DFT results

| Compound | Symmetry | Theory | HSE06 conduction-band complexity factor | HSE06 electron effective mass along the lightest direction [m0] | me* (HSE06, heaviest direction) [m0] | Minimum same-k energy spacing from the lowest conduction band to the next near the conduction band minimum in HSE06 [eV] | Assured n-type complexity factor calculated with the HSE06 hybrid functional | Assured HSE06 electron DOS effective mass [m0] |
|---|---|---|---|---|---|---|---|---|
| chalcopyrite CuGaTe₂ | - | hybrid DFT (HSE06) | 1 | 0.13 | 0.14 | 0.10 | 0.9 | 0.10 |
| tetragonal Sr₈As₅Br | I4̄ | hybrid DFT (HSE06) | 1 | 0.15 | 0.35 | 0.35 | 1 | 0.23 |
| monoclinic Sc₂Ga₄O₉ | C2/m | hybrid DFT (HSE06) | 1 | 0.37 | 1.36 | 0.74 | 1 | 0.50 |
| cubic Ge₃N₄ | I4̄3d | hybrid DFT (HSE06) | 1 | 0.25 | 0.25 | 1.09 | 1 | 0.24 |